Simulation summary

Re₄As₆S₃ [R3m]
functional: MACE-MPA-0 (machine-learned potential)
conventional cell volume (hexagonal axes): 756.4 Å³
number of formula units Z: 3

SnV₃S₅Te₃ [P3m1]
functional: r²SCAN+D3(BJ)
unit-cell volume: 258.5 Å³
number of atoms in the cell: 12